We ran r2SCAN+rVV10 on orthorhombic Ag₅PTe₄Br₂ (space group Amm2) and found that its formation energy per atom is -0.14 eV atom⁻¹.
We ran DFT (r2SCAN) on Gd5Ru2O12 (space group C2/m) and found that its formation energy per atom is -2.93 eV atom⁻¹.